At the r2SCAN + spin-orbit coupling level, holes in ZrPdSi (space group Pnma) (remark: The undoped crystal's own electrons and holes change the coefficient by 10 μV/K or more up to 10²¹ per cm³ at 300 K, up to 10²¹ at 600 K and up to 10²¹ at 900 K, and the second set's often at heavier doping and lower temperature too. Those values, of which some even have their sign reversed, hang on the overlap, and on giving electrons and holes the same relaxation time. HSE06 gives these bands no gap) shows a Seebeck coefficient at 300 K (doping 1e+18 per cm³) of -13 μV/K, a Seebeck coefficient at 300 K (doping 1e+19 per cm³) of -11 μV/K, a Seebeck coefficient at 300 K (doping 1e+20 per cm³) of 4 μV/K and a Seebeck coefficient at 300 K (doping 1e+21 per cm³) of 55 μV/K.
At the r2SCAN + spin-orbit coupling level, electron carriers in Ag6SiO8S (space group I41/amd) (remark: The undoped crystal's own electrons and holes change the coefficient by 10 μV/K or more up to 10¹⁹ per cm³ at 300 K, up to 10²⁰ at 600 K and up to 10²⁰ at 900 K, and the second set's often at heavier doping and lower temperature too. Those values hang on the gap, and on giving electrons and holes the same relaxation time. r2SCAN usually makes a gap too narrow. HSE06 gives these bands a gap of 0.90 eV) shows a Seebeck coefficient at 300 K (doping 1e+18 per cm³) of -112 μV/K, a Seebeck coefficient at 300 K (doping 1e+19 per cm³) of -207 μV/K and a Seebeck coefficient at 300 K (doping 1e+20 per cm³) of -89 μV/K.
According to r2SCAN + spin-orbit coupling, mobile holes (h⁺) in lithium gallate (LiGaO2) (space group Pna21) has a Seebeck coefficient at 300 K (doping 1e+18 per cm³) of 607 μV/K, a Seebeck coefficient at 300 K (doping 1e+19 per cm³) of 410 μV/K, a Seebeck coefficient at 300 K (doping 1e+20 per cm³) of 226 μV/K and a Seebeck coefficient at 300 K (doping 1e+21 per cm³) of 112 μV/K.
According to HSE06 + spin-orbit coupling, mobile holes (h⁺) in AlAuTe2 (space group Ibam) has a Seebeck coefficient at 300 K (doping 1e+18 per cm³) of 390 μV/K, a Seebeck coefficient at 300 K (doping 1e+19 per cm³) of 200 μV/K, a Seebeck coefficient at 300 K (doping 1e+20 per cm³) of 62 μV/K and a Seebeck coefficient at 300 K (doping 1e+21 per cm³) of 25 μV/K.
At the r2SCAN + spin-orbit coupling level, mobile holes (h⁺) in AlCaBaF7 (space group P2/c) (remark: The holes are so heavy that they may hop rather than move in bands, which the calculation assumes) shows a Seebeck coefficient at 300 K (doping 1e+18 per cm³) of 749 μV/K, a Seebeck coefficient at 300 K (doping 1e+19 per cm³) of 550 μV/K, a Seebeck coefficient at 300 K (doping 1e+20 per cm³) of 351 μV/K and a Seebeck coefficient at 300 K (doping 1e+21 per cm³) of 145 μV/K.
At the HSE06 + spin-orbit coupling level, mobile holes (h⁺) in BeCN2 (space group I-42d) shows a Seebeck coefficient at 300 K (doping 1e+18 per cm³) of 695 μV/K, a Seebeck coefficient at 300 K (doping 1e+19 per cm³) of 496 μV/K, a Seebeck coefficient at 300 K (doping 1e+20 per cm³) of 299 μV/K and a Seebeck coefficient at 300 K (doping 1e+21 per cm³) of 113 μV/K.
According to r2SCAN + spin-orbit coupling, electron carriers in alpha-TiY2O5 has a Seebeck coefficient at 300 K (doping 1e+18 per cm³) of -660 μV/K, a Seebeck coefficient at 300 K (doping 1e+19 per cm³) of -462 μV/K and a Seebeck coefficient at 300 K (doping 1e+20 per cm³) of -263 μV/K.
At the HSE06 + spin-orbit coupling level, electron carriers in AlPt2Zr2Sb (space group I-42d) shows a Seebeck coefficient at 300 K (doping 1e+18 per cm³) of -550 μV/K, a Seebeck coefficient at 300 K (doping 1e+19 per cm³) of -357 μV/K, a Seebeck coefficient at 300 K (doping 1e+20 per cm³) of -189 μV/K and a Seebeck coefficient at 300 K (doping 1e+21 per cm³) of -56 μV/K.
At the r2SCAN + spin-orbit coupling level, electrons in TlSbP2S6 (space group P21) shows a Seebeck coefficient at 300 K (doping 1e+18 per cm³) of -560 μV/K, a Seebeck coefficient at 300 K (doping 1e+19 per cm³) of -364 μV/K, a Seebeck coefficient at 300 K (doping 1e+20 per cm³) of -188 μV/K and a Seebeck coefficient at 300 K (doping 1e+21 per cm³) of -74 μV/K.
According to r2SCAN + spin-orbit coupling, electron carriers in ordered Mg0.5Zn0.5Se (space group Cm) has a Seebeck coefficient at 300 K (doping 1e+18 per cm³) of -274 μV/K, a Seebeck coefficient at 300 K (doping 1e+19 per cm³) of -107 μV/K and a Seebeck coefficient at 300 K (doping 1e+20 per cm³) of -28 μV/K.
According to HSE06 + spin-orbit coupling, electron carriers in Mg3NF3 (space group Pm-3m) has a Seebeck coefficient at 300 K (doping 1e+18 per cm³) of -377 μV/K, a Seebeck coefficient at 300 K (doping 1e+19 per cm³) of -189 μV/K and a Seebeck coefficient at 300 K (doping 1e+20 per cm³) of -56 μV/K.
According to HSE06 + spin-orbit coupling, electron carriers in PZO (PbZrO3) (space group P21/c) has a Seebeck coefficient at 300 K (doping 1e+18 per cm³) of -618 μV/K, a Seebeck coefficient at 300 K (doping 1e+19 per cm³) of -420 μV/K, a Seebeck coefficient at 300 K (doping 1e+20 per cm³) of -230 μV/K and a Seebeck coefficient at 300 K (doping 1e+21 per cm³) of -74 μV/K.
At the HSE06 + spin-orbit coupling level, electrons in Na3AuO2 (space group P42/mnm) shows a Seebeck coefficient at 300 K (doping 1e+18 per cm³) of -534 μV/K, a Seebeck coefficient at 300 K (doping 1e+19 per cm³) of -337 μV/K, a Seebeck coefficient at 300 K (doping 1e+20 per cm³) of -154 μV/K and a Seebeck coefficient at 300 K (doping 1e+21 per cm³) of -76 μV/K.
According to HSE06 + spin-orbit coupling, electron carriers in V4SnO12 (space group C2) (remark: The electrons are so heavy that they may hop rather than move in bands, which the calculation assumes) has a Seebeck coefficient at 300 K (doping 1e+18 per cm³) of -731 μV/K, a Seebeck coefficient at 300 K (doping 1e+19 per cm³) of -533 μV/K, a Seebeck coefficient at 300 K (doping 1e+20 per cm³) of -335 μV/K and a Seebeck coefficient at 300 K (doping 1e+21 per cm³) of -136 μV/K.
According to HSE06 + spin-orbit coupling, electron carriers in MgBiO3 (space group P21/c) has a Seebeck coefficient at 300 K (doping 1e+18 per cm³) of -479 μV/K, a Seebeck coefficient at 300 K (doping 1e+19 per cm³) of -284 μV/K, a Seebeck coefficient at 300 K (doping 1e+20 per cm³) of -123 μV/K and a Seebeck coefficient at 300 K (doping 1e+21 per cm³) of -73 μV/K.
At the HSE06 + spin-orbit coupling level, electron carriers in MgH4C4O6 (space group C2/c) shows a Seebeck coefficient at 300 K (doping 1e+18 per cm³) of -716 μV/K, a Seebeck coefficient at 300 K (doping 1e+19 per cm³) of -518 μV/K, a Seebeck coefficient at 300 K (doping 1e+20 per cm³) of -319 μV/K and a Seebeck coefficient at 300 K (doping 1e+21 per cm³) of -122 μV/K.
At the r2SCAN + spin-orbit coupling level, mobile holes (h⁺) in magnesium diselenite (MgSe2O5) (space group Pbcn) shows a Seebeck coefficient at 300 K (doping 1e+18 per cm³) of 566 μV/K, a Seebeck coefficient at 300 K (doping 1e+19 per cm³) of 369 μV/K, a Seebeck coefficient at 300 K (doping 1e+20 per cm³) of 182 μV/K and a Seebeck coefficient at 300 K (doping 1e+21 per cm³) of 53 μV/K.
At the HSE06 + spin-orbit coupling level, mobile holes (h⁺) in MgSr2TeO6 (space group C2/m) shows a Seebeck coefficient at 300 K (doping 1e+18 per cm³) of 708 μV/K, a Seebeck coefficient at 300 K (doping 1e+19 per cm³) of 510 μV/K, a Seebeck coefficient at 300 K (doping 1e+20 per cm³) of 314 μV/K and a Seebeck coefficient at 300 K (doping 1e+21 per cm³) of 135 μV/K.
According to r2SCAN + spin-orbit coupling, electrons in CuCdAlTe3 (space group Cm) has a Seebeck coefficient at 300 K (doping 1e+18 per cm³) of -241 μV/K, a Seebeck coefficient at 300 K (doping 1e+19 per cm³) of -102 μV/K, a Seebeck coefficient at 300 K (doping 1e+20 per cm³) of -90 μV/K and a Seebeck coefficient at 300 K (doping 1e+21 per cm³) of -24 μV/K.
According to r2SCAN + spin-orbit coupling, electron carriers in perovskite bismuth indate (space group Pna21) has a Seebeck coefficient at 300 K (doping 1e+18 per cm³) of -663 μV/K, a Seebeck coefficient at 300 K (doping 1e+19 per cm³) of -465 μV/K, a Seebeck coefficient at 300 K (doping 1e+20 per cm³) of -273 μV/K and a Seebeck coefficient at 300 K (doping 1e+21 per cm³) of -106 μV/K.
According to r2SCAN + spin-orbit coupling, mobile holes (h⁺) in Cu2CaSi2 (space group I4/mmm) (remark: The undoped crystal's own electrons and holes change the coefficient by 10 μV/K or more up to 10²¹ per cm³ at 300 K, up to 10²¹ at 600 K and up to 10²¹ at 900 K, and the second set's often at heavier doping and lower temperature too. Those values hang on the overlap, and on giving electrons and holes the same relaxation time. r2SCAN can close a real gap) has a Seebeck coefficient at 300 K (doping 1e+18 per cm³) of 1 μV/K, a Seebeck coefficient at 300 K (doping 1e+19 per cm³) of 1 μV/K, a Seebeck coefficient at 300 K (doping 1e+20 per cm³) of 1 μV/K and a Seebeck coefficient at 300 K (doping 1e+21 per cm³) of 1 μV/K.
According to r2SCAN + spin-orbit coupling, mobile holes (h⁺) in GaC4N2H4Cl3 (space group C2/c) has a Seebeck coefficient at 300 K (doping 1e+18 per cm³) of 721 μV/K, a Seebeck coefficient at 300 K (doping 1e+19 per cm³) of 523 μV/K, a Seebeck coefficient at 300 K (doping 1e+20 per cm³) of 325 μV/K and a Seebeck coefficient at 300 K (doping 1e+21 per cm³) of 131 μV/K.
At the HSE06 + spin-orbit coupling level, holes in La3SnO6 (space group Cmc21) shows a Seebeck coefficient at 300 K (doping 1e+18 per cm³) of 0 μV/K, a Seebeck coefficient at 300 K (doping 1e+19 per cm³) of 3 μV/K, a Seebeck coefficient at 300 K (doping 1e+20 per cm³) of 23 μV/K and a Seebeck coefficient at 300 K (doping 1e+21 per cm³) of -1 μV/K.
At the HSE06 + spin-orbit coupling level, mobile holes (h⁺) in InP4N7 (space group Pmn21) shows a Seebeck coefficient at 300 K (doping 1e+18 per cm³) of 656 μV/K, a Seebeck coefficient at 300 K (doping 1e+19 per cm³) of 458 μV/K, a Seebeck coefficient at 300 K (doping 1e+20 per cm³) of 262 μV/K and a Seebeck coefficient at 300 K (doping 1e+21 per cm³) of 93 μV/K.
According to HSE06 + spin-orbit coupling, electron carriers in magnesium cyanamide (MgCN2) (space group P63/mmc) has a Seebeck coefficient at 300 K (doping 1e+18 per cm³) of -573 μV/K, a Seebeck coefficient at 300 K (doping 1e+19 per cm³) of -376 μV/K, a Seebeck coefficient at 300 K (doping 1e+20 per cm³) of -188 μV/K and a Seebeck coefficient at 300 K (doping 1e+21 per cm³) of -58 μV/K.
At the r2SCAN + spin-orbit coupling level, mobile holes (h⁺) in SnBaO2 (space group P21/c) shows a Seebeck coefficient at 300 K (doping 1e+18 per cm³) of 556 μV/K, a Seebeck coefficient at 300 K (doping 1e+19 per cm³) of 359 μV/K, a Seebeck coefficient at 300 K (doping 1e+20 per cm³) of 169 μV/K and a Seebeck coefficient at 300 K (doping 1e+21 per cm³) of 43 μV/K.
At the HSE06 + spin-orbit coupling level, electron carriers in NiMgF6 (space group R-3) (remark: The electrons are so heavy that they may hop rather than move in bands, which the calculation assumes) shows a Seebeck coefficient at 300 K (doping 1e+18 per cm³) of -805 μV/K, a Seebeck coefficient at 300 K (doping 1e+19 per cm³) of -606 μV/K, a Seebeck coefficient at 300 K (doping 1e+20 per cm³) of -408 μV/K and a Seebeck coefficient at 300 K (doping 1e+21 per cm³) of -214 μV/K.
According to r2SCAN + spin-orbit coupling, mobile holes (h⁺) in calcium scandate (CaSc2O4) (space group Fd-3m) has a Seebeck coefficient at 300 K (doping 1e+18 per cm³) of 750 μV/K, a Seebeck coefficient at 300 K (doping 1e+19 per cm³) of 552 μV/K, a Seebeck coefficient at 300 K (doping 1e+20 per cm³) of 355 μV/K and a Seebeck coefficient at 300 K (doping 1e+21 per cm³) of 169 μV/K.
At the HSE06 + spin-orbit coupling level, mobile holes (h⁺) in elpasolite BiNaCs2F6 (remark: The holes are so heavy that they may hop rather than move in bands, which the calculation assumes) shows a Seebeck coefficient at 300 K (doping 1e+18 per cm³) of 802 μV/K, a Seebeck coefficient at 300 K (doping 1e+19 per cm³) of 604 μV/K, a Seebeck coefficient at 300 K (doping 1e+20 per cm³) of 405 μV/K and a Seebeck coefficient at 300 K (doping 1e+21 per cm³) of 203 μV/K.
According to HSE06 + spin-orbit coupling, electron carriers in double perovskite LuBa2SbO6 has a Seebeck coefficient at 300 K (doping 1e+18 per cm³) of -361 μV/K, a Seebeck coefficient at 300 K (doping 1e+19 per cm³) of -175 μV/K and a Seebeck coefficient at 300 K (doping 1e+20 per cm³) of -50 μV/K.
At the r2SCAN + spin-orbit coupling level, mobile holes (h⁺) in TiCa2O4 (space group Pnma) shows a Seebeck coefficient at 300 K (doping 1e+18 per cm³) of 688 μV/K, a Seebeck coefficient at 300 K (doping 1e+19 per cm³) of 490 μV/K, a Seebeck coefficient at 300 K (doping 1e+20 per cm³) of 292 μV/K and a Seebeck coefficient at 300 K (doping 1e+21 per cm³) of 100 μV/K.
According to r2SCAN + spin-orbit coupling, holes in BaLaCuTeSe2 (space group Cmcm) (remark: The undoped crystal's own electrons and holes change the coefficient by 10 μV/K or more up to 10¹⁸ per cm³ at 900 K, and the second set's often at heavier doping and lower temperature too. Those values hang on the gap, and on giving electrons and holes the same relaxation time. r2SCAN usually makes a gap too narrow. HSE06 gives these bands a gap of 1.56 eV) has a Seebeck coefficient at 300 K (doping 1e+18 per cm³) of 481 μV/K, a Seebeck coefficient at 300 K (doping 1e+19 per cm³) of 288 μV/K, a Seebeck coefficient at 300 K (doping 1e+20 per cm³) of 128 μV/K and a Seebeck coefficient at 300 K (doping 1e+21 per cm³) of 38 μV/K.